Simulation summary

Within r2SCAN, tetragonal Hf3Si2 (P4/mbm) is found to have a mass-specific heat capacity at 300 K of 0.197 J g⁻¹ K⁻¹ and a Cel of 2.0 J/(mol K).
antiperovskite Mn4N was studied in r2SCAN, where its mass-specific heat capacity at 300 K equals 0.468 J g⁻¹ K⁻¹ and its Cel equals 1.5 J/(mol K).
cubic Lu2Ru2O7 (Fd-3m) was studied in r2SCAN, where its mass-specific heat capacity at 300 K equals 0.326 J g⁻¹ K⁻¹ and its Cel equals 1 J/(mol K).
Within r2SCAN, cubic NbO (Pm-3m) is found to have a mass-specific heat capacity at 300 K of 0.376 J g⁻¹ K⁻¹ and a Cel of 0.4 J/(mol K).
hexagonal YIr3B2 (P6/mmm) was studied in r2SCAN, where its mass-specific heat capacity at 300 K equals 0.195 J g⁻¹ K⁻¹ and its Cel equals 1.2 J/(mol K).
orthorhombic LaGe (Cmcm) was studied in r2SCAN, where its mass-specific heat capacity at 300 K equals 0.239 J g⁻¹ K⁻¹ and its Cel equals 0.8 J/(mol K).
Within r2SCAN, AlB2-type MnB2 is found to have a mass-specific heat capacity at 300 K of 0.640 J g⁻¹ K⁻¹ and a Cel of 0.3 J/(mol K).
L12 MnZn3 was studied in r2SCAN, where its mass-specific heat capacity at 300 K equals 0.396 J g⁻¹ K⁻¹ and its Cel equals 0.8 J/(mol K).
hexagonal CaZn5 (P6/mmm) was studied in r2SCAN, where its mass-specific heat capacity at 300 K equals 0.410 J g⁻¹ K⁻¹ and its Cel equals 1.2 J/(mol K).
orthorhombic WGe2 (Pnma) was studied in r2SCAN, where its mass-specific heat capacity at 300 K equals 0.215 J g⁻¹ K⁻¹ and its Cel equals 0.3 J/(mol K).
W2N (P63/mmc) was studied in r2SCAN, where its mass-specific heat capacity at 300 K equals 0.168 J g⁻¹ K⁻¹ and its Cel equals 1.2 J/(mol K).
Within r2SCAN, Ti2GaC MAX phase (P6_3/mmc) is found to have a mass-specific heat capacity at 300 K of 0.458 J g⁻¹ K⁻¹ and a Cel of 0.8 J/(mol K).
1T-TiTe2 (P-3m1) was studied in r²SCAN+rVV10, where its mass-specific heat capacity at 300 K equals 0.243 J g⁻¹ K⁻¹ and its Cel equals 0.9 J/(mol K).
Within r2SCAN, orthorhombic CaNiGe2 (Cmcm) is found to have a mass-specific heat capacity at 300 K of 0.399 J g⁻¹ K⁻¹ and a Cel of 1.2 J/(mol K).